Simulation summary

Formula & Space group & System & Functional & Remark & Hole barrier Φ_h from rutile TiO2 at the HSE06 level [eV] & Limiting carrier injection barrier from rutile TiO2 (HSE06) [eV] \\
\hline
(10-1)-oriented Cu2 Mg1 Se6 Sr2 Zr1 surface & P2_1/c, #14 & against: TiO2 & band alignment (HSE06, as a correction to r2SCAN) & about 1.0 eV more on a face of like energy & -3.70 & -3.70 \\